1. ferroelectric LiNbO3 (space group R3c): GGA-PBE cell volume (hexagonal axes) 329.3 Å³, number of atoms in the cell 30
2. CuNb2Te4 (space group Pm): r²SCAN cell volume 174.6 Å³, number of formula units Z 1, volume per atom 24.94 Å³
3. AgCu3S2 (space group R-3m): optB88-vdW cell volume (hexagonal axes) 293.2 Å³, number of atoms in the cell 18
4. Sr2MgWO6 (strontium magnesium tungstate) (space group I4/m): r²SCAN cell volume 247.3 Å³, number of formula units Z 2, volume per atom 12.36 Å³
5. WPdSi (space group Pnma): GGA-PBE cell volume (12 atoms) 177.1 Å³
6. CoBO3 (space group R-3c): HSE cell volume (hexagonal axes) 232.2 Å³, number of formula units Z 6
7. NaCl-type calcium telluride: MACE-MPA-0 (machine-learned potential) cell volume (Z = 4) 262.1 Å³, volume per atom 32.76 Å³
8. Ti6IrBi (space group Pm-3): PET-OMat-S (machine-learned potential) cell volume (8 atoms) 136.8 Å³